Simulation summary

| compound | space group | system | theory | result |
|---|---|---|---|---|
| pseudocubic Si$_3$P$_4$ | P$\bar{4}$3m | - | PBEsol | softest optical mode frequency at q = 0 (negative if unstable) 142.6 cm-1; mean coefficient of linear thermal expansion at T = 300 K 3.950 10⁻⁶/K; macroscopic Grüneisen parameter at 300 K 0.472; isobaric heat capacity at 300 K 143.78 J/(mol K); 298.15 K entropy 147.77 J/(mol K) |
| BaSb$_2$ | P2$_1$/m | - | r2SCAN+rVV10 | distance to the convex hull 0.0 meV atom⁻¹; cohesive energy of the solid 3.51 eV per atom; density of states at the Fermi level 0.08 per eV per atom; bare linear specific-heat coefficient γ$_b$ 0.54 mJ/(mol K²); ρ$_{calc}$ 5.97 g/cc; formation energy with SOC -0.907 eV per atom |
| ZrWCoSi2 | I-4m2 | +1.5% biaxial strain in the (110) plane | PBEsol+DMFT | γ$_{el}$ 26.240 mJ/(mol K²) |
| Ca2Pd15Ag2 | R-3m | - | r2SCAN | distance to the convex hull 23 meV atom⁻¹; cohesive energy of the solid 3.99 eV per atom; density of states at the Fermi level 1.00 per eV per atom; bare linear specific-heat coefficient γ$_b$ 44.8 mJ/(mol K²); ρ$_{calc}$ 9.69 g/cc |
| Li$_2$BaS$_2$ | I4/mmm | - | r2SCAN+rVV10, harmonic, at constant volume | isochoric heat capacity at 298 K from r2SCAN harmonic lattice dynamics 108.5 J/(mol K) |
| VW3N4 | Imm2 | (100) surface, 4.2 Å film | PBEsol+DMFT | γ$_{el}$ 9.304 mJ/(mol K²) |
| PdAlIrO6 | P-31c | - | r2SCAN | distance to the convex hull 84 meV atom⁻¹; cohesive energy of the solid 4.86 eV per atom; density of states at the Fermi level 0.32 per eV per atom; bare linear specific-heat coefficient γ$_b$ 6.84 mJ/(mol K²); ρ$_{calc}$ 7.80 g/cc; formation energy with SOC -1.334 eV per atom |
| Mg$_4$Pt$_5$In | P4/mmm | - | r2SCAN | distance to the convex hull 30 meV atom⁻¹; cohesive energy of the solid 4.59 eV per atom; density of states at the Fermi level 0.24 per eV per atom; bare linear specific-heat coefficient γ$_b$ 5.7 mJ/(mol K²); ρ$_{calc}$ 12.41 g/cc; formation energy with SOC -0.785 eV per atom |
| CuO$_2$Br | R$\bar{3}$m | (11$\bar{2}$0) surface plane, 6.3 Å film | PBEsol+DMFT | γ$_{el}$ 9.724 mJ/(mol K²) |
| WMo$_2$Cr | P4/mmm | - | PBEsol | 298.15 K entropy 116.12 J/(mol K) |
| CuIn6Sb2 | P-62m | - | r2SCAN+rVV10 | distance to the convex hull 141 meV atom⁻¹; cohesive energy of the solid 2.82 eV per atom; density of states at the Fermi level 0.42 per eV per atom; bare linear specific-heat coefficient γ$_b$ 8.82 mJ/(mol K²); ρ$_{calc}$ 7.33 g/cc; formation energy with SOC 0.027 eV per atom |
| V2Ni3 | Cmcm | (100) surface, 12.6 Å film | PBEsol+DMFT | γ$_{el}$ 51.05 mJ/(mol K²) |